Calculations on orthorhombic Sr2(VO)3(SeO3)5 (Pnma) with r2SCAN+D4 yield a spin magnetic moment μS on the vanadium atom of 0.70 Bohr magnetons.
With PBE+D3, we obtain for calcite-type VBO3 (R-3c) a spin magnetic moment μS on the vanadium atom of 1.58 Bohr magnetons.